DFT results

Sc4CO2N (I4/mmm)
functional: DFT-r2SCAN
unit cell volume (Z = 2): 183.4 Å³

Mg$_{2}$Ga$_{2}$O$_{5}$ (Pmma)
functional: DFT-r2SCAN
unit cell volume: 716.4 Å³
number of atoms in the cell: 72

CaB4O7 (Pmn21)
functional: r2SCAN0
unit cell volume: 190.3 Å³
number of atoms in the cell: 24
volume per atom: 7.930 Å³

SrOsSi (P4/nmm)
functional: optB86b-vdW
unit cell volume (6 atoms): 135.6 Å³